Simulation summary

According to r2SCAN+rVV10, CeKPo2 (R-3m) has a Ce-site μ_spin magnitude (incl. SOC) of 1.06 Bohr magnetons. According to r²SCAN, YbCoH3 (Pm-3m) has a Co-site μ_spin magnitude (incl. SOC) of 1.33 Bohr magnetons.